First-principles data

According to r²SCAN+rVV10, P-4m2 AlGaAs2(112) [zincblende (110)] on Pm-3m Na3OCl(110) has an ideal work of separation of 0.27 J m⁻², a minimum interfacial distance of 3.04 angstrom and an interface dipole (ID) of 1.14 eV.
At the r²SCAN+rVV10 level, K2Er2HfSe6 in C2/m shows an electron effective mass along [010] of 0.37 m_e, an effective mass of electrons normal to the (100) plane of 0.67 m_e and an effective electron mass in the c direction of 1.4 m_e.
According to r²SCAN, tetragonal La₃ScMg₂ in P4/mmm has a width of the energy range where the principal components of Re ε differ in sign of 0.00 eV and an average interband contribution to Im(ε) in the 800–2500 nm range of 38.
At the r²SCAN level, monoclinic Ca₂As₃ in P2/c shows an E_above_hull of 7 meV/atom, a cohesive energy of 3.59 eV/atom and a crystal density of 4.21 g/cm^3.